DFT results

α-PbF2 [Pnma] by DFT (PBEsol) -> conventional cell volume 188.8 Å³, number of atoms in the cell 12, volume per atom 15.73 Å³
BaTeO2F4 [P1, #1] by DFT (r2SCAN) -> conventional cell volume 118.7 Å³, number of formula units Z 1, volume per atom 14.84 Å³
Li2MgBr4 [Cmmm] by DFT (LDA) -> conventional cell volume 306.6 Å³, number of atoms in the cell 14, volume per atom 21.90 Å³
Y2RhAu [P4/mmm] by DFT (r2SCAN) -> conventional cell volume 86.04 Å³, number of formula units Z 1, volume per atom 21.51 Å³
Ag5S3 [I4/m, #87] by r²SCAN+rVV10 -> conventional cell volume (32 atoms) 627.2 Å³
Au5Pd [R32, #155] by DFT (r2SCAN) -> conventional cell volume (hexagonal axes) 307.6 Å³, number of formula units Z 3, volume per atom 17.09 Å³
LaTe2 [Pmmn] by PBE+D3(BJ) -> conventional cell volume 185.2 Å³, number of formula units Z 2, volume per atom 30.87 Å³
ScZrGe2As2 [P4mm, #99] by DFT (r2SCAN) -> conventional cell volume 114.8 Å³, number of formula units Z 1
La2Ag2ZnHgGa4 [C222, #21] by hybrid DFT (HSE06) -> conventional cell volume 424.7 Å³, number of formula units Z 2
CuHg8Zn7O16 [C2/m, #12] by r²SCANh -> conventional cell volume (Z = 2) 837.8 Å³
MgAg2SnTe4 [Fmm2, #42] by PET-MAD-S 1.6+D3(BJ) (machine-learned potential) -> conventional cell volume (32 atoms) 1055 Å³, volume per atom 32.98 Å³
CsYCdCl6 [P312, #149] by DFT (LDA) -> conventional cell volume 288.3 Å³, number of atoms in the cell 9
lead monosulfide (PbS) [R3, #146] by r²SCAN+rVV10 -> conventional cell volume (hexagonal axes, 18 atoms) 526.7 Å³
GaAl2BP4 [R3m, #160] by GFN1-xTB (tight binding) -> conventional cell volume (hexagonal axes, Z = 3) 464.7 Å³
HfAs [Fm-3m, #225] by RPBE -> conventional cell volume 165.6 Å³, number of formula units Z 4, volume per atom 20.70 Å³
AsTe3 [R-3m, #166] by optB86b-vdW -> conventional cell volume (hexagonal axes) 714.2 Å³, number of formula units Z 6, volume per atom 29.76 Å³
Cs2LiLuI6 [Fm-3m] by DFT (r2SCAN) -> conventional cell volume (40 atoms) 1698 Å³
hafnium germanate (HfGeO4) [Pc, #7] by DFT (PBEsol) -> conventional cell volume 124.2 Å³, number of atoms in the cell 12, volume per atom 10.35 Å³
AgMnSbO4F2 [Immm, #71] by r²SCAN+U+rVV10 -> conventional cell volume (18 atoms) 280.6 Å³
TaWO2F4 [I4/m, #87] by r²SCAN+U -> conventional cell volume (16 atoms) 252.8 Å³
Sr2IrPdN2 [Pmmm, #47] by DFT (PBEsol) -> conventional cell volume (Z = 1) 109.0 Å³
Hg5S4Se [I-4m2] by DFT (LDA) -> conventional cell volume 510.2 Å³, number of formula units Z 2
Hf2AgCu [P4mm] by DFT (PBEsol) -> conventional cell volume (4 atoms) 70.38 Å³, volume per atom 17.59 Å³
Y3MnAl3Ga2 [P-62m] by DFT (r2SCAN) -> conventional cell volume (9 atoms) 181.3 Å³
In2BiSe [P-3m1, #164] by r²SCAN+rVV10 -> conventional cell volume (8 atoms) 269.8 Å³, volume per atom 33.73 Å³
MgNb2O6 [P42/mnm] by DFT (PBE) -> conventional cell volume 209.8 Å³, number of atoms in the cell 18
BiSc3Ti5O16 [C2/m, #12] by DFT (r2SCAN) -> conventional cell volume (Z = 4) 1251 Å³
RhPdP [P4/nmm, #129] by hybrid DFT (HSE06) -> conventional cell volume (Z = 2) 84.96 Å³
Ni2CuSi [I4/mmm, #139] by DFT (r2SCAN) -> conventional cell volume 85.76 Å³, number of formula units Z 2
Sr2NiRh2 [P-3m1, #164] by DFT (r2SCAN) -> conventional cell volume 141.8 Å³, number of formula units Z 1
dibarium germanate (Ba2GeO4) [I4/mmm, #139] by DFT (r2SCAN) -> conventional cell volume 208.0 Å³, number of atoms in the cell 14
Pd2CuSn [P4/mmm, #123] by r²SCAN+rVV10 -> conventional cell volume 60.61 Å³, number of formula units Z 1